Ni14ZnSn intermetallic in P4/mmm
functional: r²SCAN
states at the Fermi level: 1.06 per eV per atom